DFT results

| Compound | Space group | Case | Theory | Remark | γ_surf [J m-2] |
|---|---|---|---|---|---|
| TaVMoC2 | R3m | (11-20) surface, 7.6 Å film | N12 | doubtful: it includes the strain energy of another functional's geometry | 3.34 |
| SrAu2Ag2 | I4/mmm | (100)-oriented surface, 4.1 Å thick layer | r²SCAN | - | 0.89 |